{"formula": "Sc5N4", "sg": "R-3m", "case": "(10-14) surface", "xc": "DFT-r2SCAN", "workfunction [eV]": 2.87}
{"formula": "monoclinic Rb2Fr3AtO6", "sg": "C2/m", "xc": "r2SCAN shifted to the HSE06 gap", "refractive index at 589 nm for light polarized at 4° to a": 1.91, "refractive index along the b axis at 589 nm": 1.93, "refractive index at 589 nm for light polarized nearly perpendicular to the ab plane": 1.95}
{"formula": "BaIn2Sb2", "sg": "R-3m", "xc": "r2SCAN+rVV10", "mean Bader charge on barium atoms [e]": 1.29, "mean Bader charge on indium atoms [e]": 0.38, "mean Bader charge on antimony atoms [e]": -1.03}
{"formula": "defect chalcopyrite HgAl2Se4", "sg": "I-4", "case": "Se on Al's site, site 2b at 0 0 0.5", "xc": "r2SCAN with HSE06 band edges", "remark": "further charges may be stable", "no-phonon line energy for hole trapping by the defect in charge state 0 [eV]": 1.23, "relaxation energy for hole capture in charge state 0 [eV]": 0.61, "mean phonon energy ħω for hole capture at q = 0 [meV]": 14, "Huang–Rhys factor S (lower bound, hole capture, q = 0)": 43.4, "classical activation energy for non-radiative capture of a hole by the defect with charge 0 [eV]": 0.16, "PL band maximum ħω_max for radiative capture of a VBM hole in charge state 0 [eV]": 0.62}
{"formula": "amorphous Fe59P23W11Nb7", "xc": "DFT-r2SCAN", "remark": "a learned potential made the glass", "density [g/cm3]": 8.721, "average coordination number": 11.88, "average bond distance [Å]": 2.609, "formation energy per atom [eV/atom]": -0.110}
{"formula": "Sc6ZnSn2", "sg": "P-62m", "xc": "DFT-r2SCAN", "local magnetic moment on Sn [Bohr magnetons]": -0.06}
{"formula": "monoclinic TaRb3F7", "sg": "Cm", "xc": "r2SCAN shifted to the HSE06 gap", "long-wavelength index of refraction": 1.47, "electronic contribution to the dielectric constant": 2.16, "optical constant n at 589 nm": 1.49, "zero-frequency electronic birefringence Δn(0)": 0.037, "birefringence (λ = 589 nm)": 0.065, "direct absorption onset at α = 1 μm⁻¹ [eV]": 2.95}
{"formula": "trigonal GePbC", "sg": "P-3m1", "xc": "DFT (LDA)", "computed E_g [eV]": 0.00}
{"formula": "trigonal CeAgTlBr6", "sg": "P-31c", "xc": "r2SCAN+rVV10", "hole eff. mass (ab plane) [m_0]": 1.7, "hole mass parallel to the c-axis [m_0]": 1.6}
{"formula": "La3YO6", "sg": "R-3", "xc": "DFT-r2SCAN", "ΔE_hull [meV/atom]": 4, "E_coh [eV/atom]": 7.02, "density [g/cm3]": 5.71}
{"formula": "monoclinic NH4Au(SCN)2", "sg": "C2/c", "xc": "DFT-HSE06", "computed smallest valence-to-conduction band separation at the same k-point [eV]": 3.51, "computed E_g (with SOC) [eV]": 3.31, "computed smallest same-k valence-to-conduction gap with SOC [eV]": 3.31}
{"formula": "C6H18SSi2", "sg": "C2/c", "xc": "r2SCAN+rVV10", "ΔE(VB1–VB2) [eV]": 0.00}